* trigonal Na4Mg(SCN)6 [P-31c]: r²SCAN computed bandgap energy 4.90 eV